Simulation summary

trigonal Se by r2SCAN and r2SCAN+rVV10 (remark: signs depend on the cell's orientation) -> r11 -11.3 pm/V, r41 0.02 pm/V
TlNiCo2S6 [P-31m] by r²SCAN -> net magnetization 0.00 μB/atom
benitoite-type BaTiSi3O9 by HSE -> ε_inf 2.99, index of refraction 1.73, birefringence 0.030, sub-bandgap reflectance 0.071, electronic polarizability 17.9 Å³ per formula unit; vs experiment: refractive index 1.78 (benitoite, at 589 nm, mean of highest and lowest indices), size of the birefringence 0.047 (benitoite, single crystal, at 589 nm)
orthorhombic YCoO3 by r²SCAN -> E above hull 14 meV per atom, D_calc 6.37 g/cc
RbIn2TaBr8 [#10] by r2SCAN+rVV10 shifted to the HSE06 gap -> refractive index along the c axis at 589 nm 0.85, b-axis refractive index at 589 nm 1.53, n(589 nm) for E ⊥ bc 2.24
FeGe2 [I4/mcm] by r²SCAN -> mean Bader effective charge Q_B of Fe 0.07 e, mean Bader effective charge Q_B of Ge -0.03 e
chalcopyrite CuInS2, S_i, in the growth that favours it most by r2SCAN with HSE06 band edges -> formation energy in the +2 charge state with the Fermi level at the valence band maximum 1.45 eV, formation energy in the +1 charge state with the Fermi level at the valence band maximum 1.55 eV, formation energy in the 0 charge state with the Fermi level at the valence band maximum 1.88 eV, formation energy in the -1 charge state with the Fermi level at the valence band maximum 3.83 eV
Dy2BC [#63], spin-orbit: if heavy by linear response in r2SCAN -> λ_ep 1.09
m-ZrO2, Mg_Zr-Ta_Zr by HSE (remark: the host may rearrange around Mg_Zr–Ta_Zr(+1)) -> M_tot (q = +1) 0 μB
Mg2NbN3 [#12] by r²SCAN -> E(VB) − E(VB−1) 0.00 eV
Ca2ZnSn [#11] by r²SCAN -> colour parameter L* 80, a* 2, CIE b* 4, metric chroma C*_ab 4
InGaAs (31.25% In)/InAsP (37.5% P) heterojunction grown on InP(110) by HSE06 + spin-orbit coupling -> conduction band discontinuity ΔE_c (positive if higher in InAs0.625P0.375) 0.120 eV, valence band discontinuity ΔE_v (positive if higher in In0.3125Ga0.6875As) 0.0691 eV, calculated energy gap of In0.3125Ga0.6875As 0.537 eV, calculated energy gap of InAs0.625P0.375 0.726 eV
AcInBi2 [#123] by r2SCAN+rVV10 -> formation energy -0.61 eV/atom
EuRh2 [#227] by r²SCAN -> calculated band gap 0.00 eV
K3B3O4(OH)4·2H2O [#36] by r2SCAN shifted to the HSE06 gap -> static refractive index n(0) 1.52, ε_inf 2.30, n(589 nm) 1.53, optical anisotropy Δn in the long-wavelength limit 0.033, birefringence value (Δn) at λ = 589 nm 0.034, Abbe value 86
Na3As [P63/mmc] by HSE06 + spin-orbit coupling -> undoped a-axis Seebeck coefficient at 600 K -452 uV/K, undoped a-axis Seebeck coefficient at 900 K -291 uV/K, undoped thermopower at 600 K with ∇T along c -548 uV/K, undoped thermopower at 900 K with ∇T along c -368 uV/K